Formula, Symmetry, Theory, Result
C5H4P2O3Te2, P-1, rVV10, unit-cell volume (Z = 2) 483.9 Å³; volume per atom 15.12 Å³
Al6 As3 P1 Sb2, #156, GAM, cell volume (12 atoms) 306.1 Å³; volume per atom 25.51 Å³
In1 Li3 O8 V2, #1, r2SCAN meta-GGA, unit-cell volume 558.2 Å³; number of formula units Z 3
shandite-type Pd3Tl2S2, -, r2SCAN meta-GGA, conventional cell volume (hexagonal axes) 424.4 Å³; number of formula units Z 3; volume per atom 20.21 Å³
C3 Hf2 N1 Zr2, #166, DFT (PBE), volume of the conventional unit cell (hexagonal axes) 302.3 Å³; number of atoms in the cell 24
Ir2 Sb2 Ta1 Y1, #31, r2SCAN meta-GGA, unit cell volume 258.1 Å³; number of atoms in the cell 12
As1 Cd2 H1, #123, PW91, unit-cell volume 75.76 Å³; number of formula units Z 1; volume per atom 18.94 Å³
rock-salt sodium iodide, -, r2SCAN meta-GGA, unit-cell volume (Z = 4) 269.7 Å³; volume per atom 33.71 Å³
tetragonal tungsten bronze K3Li2Nb5O15, #127, PET-OMat-S+D3(BJ) (machine-learned potential), unit cell volume 655.3 Å³; number of formula units Z 2; volume per atom 13.11 Å³
AgAs2P, I-42d, r²SCAN+rVV10, volume of the unit cell (16 atoms) 357.4 Å³
21R-silicon carbide, #160, non-SCC DFTB (tight binding), "volume of the unit cell (hexagonal axes, 42 atoms) 442.7 Å³"
YSF (yttrium fluorosulfide), #187, LAK, unit cell volume 51.75 Å³; number of formula units Z 1
Ga3B2Sb5, Imm2, DFT (PBEsol), volume of the conventional unit cell (Z = 2) 474.4 Å³
Al3 As2 Sb1, #156, r2SCAN meta-GGA, cell volume V (Z = 1) 150.0 Å³
LaTaN2O, Fmmm, MACE-MPA-0 (machine-learned potential), unit-cell volume 533.0 Å³; number of atoms in the cell 40
Al1 Mo3, #71, DFT (PBEsol), unit cell volume (8 atoms) 120.9 Å³
In4Se3S, P3m1, PBE+D3(BJ), conventional cell volume 226.0 Å³; number of formula units Z 1; volume per atom 28.25 Å³
Hf8 Os1 Ru3 Ti4, #139, DFT (PBEsol), cell volume V (32 atoms) 571.4 Å³
Ge1 Mg1 N5 Sc3, #156, r2SCAN meta-GGA, unit cell volume 116.5 Å³; number of atoms in the cell 10
C1 N2 Nb2 Ta1, #71, MACE-MPA-0 (machine-learned potential), volume of the conventional unit cell 133.4 Å³; number of atoms in the cell 12
C-type samarium oxide, -, r2SCAN meta-GGA, unit cell volume (80 atoms) 1307 Å³; volume per atom 16.34 Å³
beta-GaS, P63/mmc, PBE+D3(BJ), unit cell volume 172.5 Å³; number of atoms in the cell 8
Al4 In1 P5, #82, DFT (PBEsol), volume of the unit cell 426.2 Å³; number of formula units Z 2
K8CaSe6, I-42m, r²SCAN+rVV10, cell volume V (30 atoms) 894.9 Å³